La6As2Te3S (C2/m) | r²SCAN+rVV10 | shear modulus μ 37.0 GPa | Young's modulus E 93.7 GPa | Poisson ratio 0.27 | density 6.28 g/cm3 | K 67.3 GPa | universal anisotropy index A^U 1.9